Simulation summary

crystal & space group & system & functional & remark & result \\
\hline
CHBr₃ & #173 & pressure: 3 GPa & optPBE-vdW & doubtful & hole eff. mass (directional harmonic avg.) 1.043 m0 \\
Fe₆GaTl & #123 & +1.5% biaxial strain in (001), no Poisson relaxation & DFT-PBEsol & - & magnetization M 1.8 μ_B/atom \\
AgMnO₄ & #14 & Ag interstitial & r²SCAN with HSE06 band edges & - & ε(+/0) − E_v 1.26 eV; E_c − ε(+/0) 0.18 eV \\
BaIr₄In₂Sn₄ & #121 & - & r²SCAN shifted to the HSE06 gap & - & real part of the refractive index at 589 nm with the electric field perpendicular to c 4.80; refractive index for 589 nm light polarised parallel to the c-axis 5.11 \\
monoclinic Sc₂O₃ & - & - & DFT-r2SCAN & - & magnetization M 0.0 μ_B/atom \\
ordered K₂CuSb₀.₅As₀.₅ & #38 & - & r²SCAN+rVV10 & - & potassium phonon band centre 104 1/cm; copper phonon band centre 124 1/cm; antimony phonon band centre 101 1/cm; arsenic phonon band centre 136 1/cm \\
NbSeS & #164 & superlattice period 2 + 2 & rev-vdW-DF2 & - & average volume per atom 20 Å³/atom \\
LiSbS₂ & #15 & holes & r²SCAN+SOC & The undoped crystal's own electrons and holes change the coefficient by 10 μV/K or more up to 10¹⁸ per cm³ at 600 K and up to 10¹⁹ at 900 K, and the second set's often at heavier doping and lower temperature too. Those values hang on the gap, and on giving electrons and holes the same relaxation time. r2SCAN usually makes a gap too narrow. HSE06 gives these bands a gap of 0.92 eV & thermopower at room temperature for a doping level of 1e+18 cm⁻³ 342 μV K⁻¹; thermopower at room temperature for a doping level of 1e+19 cm⁻³ 160 μV K⁻¹; thermopower at room temperature for a doping level of 1e+20 cm⁻³ 49 μV K⁻¹ \\
CdTe & - & Cd-vacancy-assisted migration of Cd-site Cu, charge state -2, unpaired electrons: 1 & DFT-HSE06 & - & three-dimensional migration energy 1.16 eV; highest transition state energy for dopant hopping 0.88 eV \\
Sn2TeSe6 & C2/m & F on Se's site, site 4i at 0.17 0 0.09, in the growth that favours it most & r²SCAN+rVV10 with HSE06 band edges & further charges may be stable & formation energy (E_F = E_g/2) 0.57 eV \\
AgCdInS3 & Cm & - & a thermal average over PBEsol's bands (fitted to HSE06's, with spin-orbit coupling) & - & m*_h,cond (HSE06 bands) 0.763 m0 \\
Ti4VFe & C2/m & - & DFT-r2SCAN & - & normalized volume derivative of the magnetic moment, (V/M)(dM/dV) 3.90; bulk modulus B 114 GPa \\